Computed values

At the PET-MAD-S 1.6 (machine-learned potential) level, AgSn [P4mm] shows a V/N of 21.8 Å³ per atom.
According to DFT (r2SCAN), the 151Eu Mössbauer spectrum of Sr₂EuV₂O₈ [R3̄m] has an isomeric shift of Eu referred to EuF₃ of -13.1 mm/s, a Eu Mössbauer quadrupole coupling constant e²qQ of -32.05 mm/s, an electric field gradient Vzz at Eu of -25.5 ×10²¹ V/m² and an EFG asymmetry parameter η at the Eu site of 0.00.
At the DFT (r2SCAN) level, Tl2VSCl5 [I4mm] (+3% biaxial strain in the (001) plane) shows a V/N of 25.9 Å³ per atom.
According to DD-r2SCANH, YCd₂AsO₆ [R3] has a calculated bandgap energy of 4.48 eV.